LiCeCuP₂ (P3m1, no. 156) / r2SCAN / electron band mass 15.00 mₑ
Ba₃La₃YO₉ (R3, no. 146) / r2SCAN / volume 19.2 Å³/atom
Zr3Ti3Ta2N2 (Fmmm) / SevenNet-l3i5 (machine-learned potential) / Debye temperature from elastic constants 284.6 K
LiTiO(PO₄) (Pnma, no. 62) / r2SCAN shifted to the HSE06 gap / threshold energy for direct absorption of 1 per micrometer 5.18 eV / calculated absorption onset relative to the band gap 0.10 eV / threshold energy for direct absorption of 10 per micrometer 5.51 eV / α_direct at λ = 589 nm 0.00 per μm / maximum theoretical PV efficiency for a 0.5-micrometer-thick absorber (direct absorption only) 0.0 %
VRe₂ (I4/mmm, no. 139), (213) surface plane / r2SCAN / electron work function 4.42 eV
Mg₂InPN₄ (Pmn2₁, no. 31) / r2SCAN / compression modulus 157 GPa
ordered Ba₀.₅Sr₀.₅Ge (Pmc2₁, no. 26) / r2SCAN / EFG Vzz (Ba) 7.31 ×10²¹ V/m² / electric field gradient asymmetry η at the barium nucleus 0.84 / absolute value of eQV_zz/h at the barium nucleus 41.7 MHz / frequency of the uppermost Ba NQR line 23.2 MHz / EFG Vzz (Sr) 5.68 ×10²¹ V/m² / electric field gradient asymmetry η at the strontium nucleus 0.11
Ti₃IrO (Cmcm, no. 63) / r2SCAN / C_abs/V of a small sphere in water (400–700 nm) 13 μm²/μm³ / C_abs/V of a small sphere in water (700–1350 nm) 4.4 μm²/μm³
Nb2AuSn (I4/mmm) / r2SCAN / electron-phonon coupling strength 0.23 / proportion of the total e-ph coupling strength λ carried by the three lowest-lying branches 28 % / superconducting transition temperature 0.00 K / anisotropic superconducting transition temperature 0.00 K / renormalized Sommerfeld coefficient γ0(1 + λep) 3.5 mJ/(K² mol of formula units) / density of states at the Fermi level for both spins 0.30 per eV per atom
Tl3Er2SbS6 (C2/m) / r2SCAN+rVV10 / volume 25.3 Å³/atom
C₉H₆N₆ (P-1, no. 2) / r2SCAN+rVV10 / electron mass in a direction 9° away from the perpendicular to the b–c plane 2.7 mₑ / effective electron mass at 12° to the [011] direction 4.6 mₑ / effective electron mass at 4° to the [01−1] direction 17 mₑ
LiAlBr₄ (P-42c, no. 112) / r2SCAN+rVV10 / Bader volume averaged over Li sites 3.8 Å3 / Bader volume averaged over Al sites 5.3 Å3 / Bader volume averaged over Br sites 42.4 Å3
zinc-blende GaAs (F-43m), Be on Ga's site next to a vacancy of Ga / HSE06 (remark: Be_Ga–v_Ga(0) can rearrange into a lower defect; the host may rearrange around Be_Ga–v_Ga(0); Be_Ga–v_Ga can rearrange into a lower defect; another spin is within 0.1 eV) / magnetic moment (q = 0) 0 Bohr magnetons
ordered Rb₀.₅Li₃.₅SiO₄ (C2/m, no. 12) / r2SCAN / shear modulus G 41.9 GPa / Young's modulus (Y) 105 GPa / negative ratio of transverse to axial strain 0.25 / mass per unit volume 2.77 g/cm3 / K 69.2 GPa / A^U 0.15
Na₃BO₃ (P2₁/c, no. 14), temp. 300 K / r2SCAN / force from third-order IFCs as % of that from second-order IFCs at classical thermal displacements 16 / percentage contribution of four-phonon processes to the scattering of heat-carrying phonons 21 / percent of lattice heat conduction due to interband phonon tunneling 38
Y₁.₇₉₂Lu₀.₂₀₈O₃ (Ia-3, no. 206), random alloy / HSE06 / calculated electronic band gap Eg with SOC included 5.46 eV / calculated direct band gap 5.68 eV / calculated bowing parameter b of the energy gap 0.17 eV / bowing parameter with spin-orbit coupling 1.59 eV
BaAu2S2 (I41/amd), (001) surface, ending in half a plane of BaS2 over 2 Au, from the bulk band edges / HSE06 / surface electron affinity (EA) 2.77 eV
SnPbGe₄S₂Te₄ (Cm, no. 8) / TASK / harmonic average of the effective mass of holes over crystal directions 0.100 mₑ
MoS₂ (P6₃/mmc, no. 194) / HSE06 with spin–orbit coupling / σaa/τ at zero doping and T = 900 K 0.00027 ×10¹⁸ per Ω m s
AgInSnSe₄ (I-4, no. 82) / r2SCAN+rVV10 / √⟨u_c²⟩ of Ag at 298 K 0.167 Å / u_rms,⊥c(Ag, 298 K) 0.167 Å / √⟨u_c²⟩ of In at 298 K 0.120 Å / u_rms,⊥c(In, 298 K) 0.132 Å / √⟨u_c²⟩ of Sn at 298 K 0.112 Å / u_rms,⊥c(Sn, 298 K) 0.115 Å
monoclinic BaBiO₃ (C2/m, no. 12) / HSE06 with spin–orbit coupling / Seebeck coefficient S of the undoped material at 600 K -171 μV K⁻¹ / Seebeck coefficient S of the undoped material at 900 K -119 μV K⁻¹
LaPdAuSn (P-3m1) / r2SCAN / D(EF) with spin-orbit interaction 0.65 per eV per atom
AgInTeSe (I2₁2₁2₁, no. 24), temp. 300 K / r2SCAN+rVV10 / frequency at which the normalised accumulated lattice thermal conductivity for 100 nm crystallites reaches 50% 31 cm⁻¹ / frequency at which the normalised accumulated lattice thermal conductivity for 100 nm crystallites reaches 90% 84 cm⁻¹
InSn4Bi (C2/m) / r2SCAN / bare plasma frequency ωpl 8.44 eV / r.m.s. Fermi speed 12.5 ×10⁵ m/s / bulk resistivity × electron mean free path 9.04 ×10⁻¹⁶ Ω m² / minimum unscreened plasma frequency 7.24 eV / maximum Drude plasma frequency 8.99 eV / resistivity scaling figure of merit ρλ for the best axis 7.91 ×10⁻¹⁶ Ω m²